compound	space group	system	observed	method	remark	result
Aurivillius-phase BBN	-	-	-	HSEsol	without LO-TO splitting	maximum zone-center phonon frequency (no LO-TO splitting) 827 cm-1
C16H12N2O4S	P-1, No. 2	-	-	r2SCAN+rVV10	-	principal component of the electric field gradient at the sulfur site 16.1 ×10²¹ V/m²; S-site field-gradient asymmetry parameter 0.44; modulus of the sulfur nuclear quadrupole coupling e²Qq/h 27.1 MHz; highest ν_NQR(S) 14.0 MHz
alpha-Al2O3	R-3c	-	bulk modulus = 250 GPa (ceramic, hot-pressed, density 3.92 g/cm3, ultrasonic velocity)	optB88-vdW	-	bulk modulus B_0 239 GPa
BiI2Cl	C2/m, No. 12	-	-	r2SCAN+rVV10	-	calculated bandgap 2.43 eV
ZrZn2Si	P4/mmm, No. 123	-	-	DFT-r2SCAN	-	lightness (L*) 77; CIELAB a* 2; yellowness (b*) -5; metric chroma C*_ab 5
Ca2Pd4As3P	P-4m2, No. 115	-	-	DFT-r2SCAN	-	absorption cross section per unit volume of a small sphere in water from 400 to 700 nm 31 μm²/μm³; absorption cross section per unit volume of a small sphere in water from 700 to 1350 nm 4.8 μm²/μm³
fluorite-type PtGa2	-	-	-	DFT-r2SCAN	-	pressure coefficient of the highest-frequency mode 2.4 cm-1/GPa; −d ln ω_max/d ln V 2.00; minimum mode Grüneisen parameter γ_min (ω ≥ 50 cm-1) 2.0; B_0 135 GPa
AcLaTl2Se2S2	P2/m, No. 10	-	-	DFT-PBEsol	doubtful	electron effective mass 1.13 m_e
Sc3ZrN4	Cmmm, No. 65	-	-	DFT (LDA)	-	density of states within about 0.4 eV of the Fermi energy 0.161 states/eV per atom
Ba3Ga3N5	C2/c, No. 15	-	-	DFT-r2SCAN	without LO-TO splitting	maximum zone-center phonon frequency (no LO-TO splitting) 655 cm-1
KLiO	F-43m, No. 216	at the lattice parameters of LiAgO	-	MACE-MPA-0+D3(BJ) (machine-learned potential)	-	min. optical phonon freq. at Γ (imag. as negative) 271.7 cm-1
Ba2VS3F2	Pnma, No. 62	T/K = 300	-	DFT-r2SCAN	-	lattice thermal conductivity along the a axis within a single 100 nm grain 2.1 W/(m K); b-axis κ_ph within one 100 nm crystallite 1.4 W/(m K); phonon thermal conductivity in the c direction inside one 100 nm grain 1.4 W/(m K)